Task: estimate the r²SCAN+rVV10 result for a Ni3Ge(110)/TiN(100) stack.
Answer: interface separation energy 2.88 J m-2, minimum interfacial distance 1.85 Å and work function difference (film minus the substrate) 1.50 eV